Calculated properties

Within HSE06+SOC, electrons in Sr7CaPd2O12 (R32) is found to have a Seebeck coefficient at 300 K (doping 1e+18 per cm³) of -754 μV/K, a Seebeck coefficient at 300 K (doping 1e+19 per cm³) of -555 μV/K, a Seebeck coefficient at 300 K (doping 1e+20 per cm³) of -358 μV/K and a Seebeck coefficient at 300 K (doping 1e+21 per cm³) of -169 μV/K.

the (010) Ir₅Pt surface (Cmmm, orthorhombic) (film 5.8 angstroms in thickness) was studied in HSEsol, where its work function equals 5.74 eV.

Sc4C3 (I-43d) was studied in HSE06+SOC, where its undoped conductivity over relaxation time (600 K) equals 0.00047 ×10¹⁸ per Ω m s and its undoped conductivity over relaxation time (900 K) equals 0.026 ×10¹⁸ per Ω m s.

ScGaInAlN₄ (Pm, monoclinic) was studied in AM05, where its calculated band gap equals 1.65 eV.

Within HSE06, Va(O) in PrInO₃ (Pnma, orthorhombic) (on the 8d position, fractional coordinates 0.2, 0.56, 0.69) (remark: further charges may be stable; 4f levels left out) is found to have a transition level above valence band (+2/+1) of 2.66 eV, a transition level below conduction band (+2/+1) of 1.55 eV, a transition level above valence band (+1/0) of 2.68 eV and a transition level below conduction band (+1/0) of 1.53 eV.

B2 ScIr (Pm-3m) (start: r²SCAN) was studied in G₀W₀@r2SCAN, where its lifetime of electrons at 2 eV by G0W0 equals 13.1 fs, its inelastic mean free path of electrons at 2 eV by G0W0 equals 5.2 nm, its lifetime of holes at 2 eV by G0W0 equals 16.5 fs, its inelastic mean free path of holes at 2 eV by G0W0 equals 9.0 nm and its inelastic mean free path of electrons at 5 eV by G0W0 equals 0.9 nm.

Within r2SCAN+rVV10, C₅H₆AgClN₄O₆ (P-1, triclinic) is found to have an electrons per atom (filled shells, N 2p) of 3.3, a band centre from the valence band top (filled shells, N 2p) of -5.05 eV, an electrons per atom (filled shells, H 1s) of 0.5, a band centre from the valence band top (filled shells, H 1s) of -7.23 eV, an electrons per atom (filled shells, Cl 3p) of 1.4 and a band centre from the valence band top (filled shells, Cl 3p) of -8.55 eV.

CaTiIr₂Al (I-4m2, tetragonal) was studied in r²SCAN, where its unscreened plasma energy of free electrons equals 3.38 eV, its least unscreened plasma energy over polarisations equals 3.33 eV, its lowest plasmon equals 14.75 eV, its sunlight absorbed by an opaque piece equals 48 %, its daylight through a 10 nm film equals 26 % and its width of hyperbolic range equals 0.00 eV.

Within r²SCAN, Ca₆Ag₅Si (Cmmm, orthorhombic) is found to have a calculated band gap of 0.00 eV.

Within HSE06, Ir(Cu)⁰ in Ir₂CuZn₅ (I4/mmm, tetragonal) (32-atom host supercell, chemical potentials taken from the elemental phases) (remark: doubtful: it includes the strain energy of another functional's geometry) is found to have a formation energy of -0.06 eV.

CaFe₃O(PO₄)₃ (P2₁/m, monoclinic) was studied in r2SCAN+U, where its field gradient Vzz (Ca) equals -1.85 ×10²¹ V/m², its field gradient's asymmetry (Ca) equals 0.76, its quadrupole coupling size (Ca) equals 1.82 MHz and its highest NQR line (Ca) equals 0.367 MHz.

Ba₃Se₄I₂ (C2/c, monoclinic) (calculated at 300 K) was studied in r2SCAN+rVV10, where its lattice thermal conductivity (a) equals 0.73 W/(m K), its lattice thermal conductivity (b) equals 0.64 W/(m K) and its lattice thermal conductivity (c) equals 0.65 W/(m K).